Task: estimate the DFT-r2SCAN result for Mn₄AlSi₃N₈ (P4̄, #81).
Answer: largest site-resolved magnetic moment 3.71 Bohr magnetons, volume magnetization μ0M 0.05 T, magnitude of the spin polarization at the Fermi level 7 % and energy of the lowest non-ferromagnetic order relative to the ferromagnetic state -277.2 meV per magnetic atom